Calculations on LiPdAl₂ (space group Fm-3m) with r²SCAN yield a unit cell volume (16 atoms) of 224.2 Å³.
Calculations on Cu₃AuIn₈ (space group Pm-3m) with r²SCAN yield a unit cell volume (12 atoms) of 258.8 Å³.
Calculations on NaNpPd₂P₂ (space group P-3m1) with r²SCAN yield a unit cell volume of 117.4 Å³ and a number of atoms in the cell of 6.
Calculations on K₂CdGe₂F₁₂ (space group P-4) with r²SCAN yield a unit cell volume (Z = 1) of 264.5 Å³ and a volume per atom of 15.56 Å³.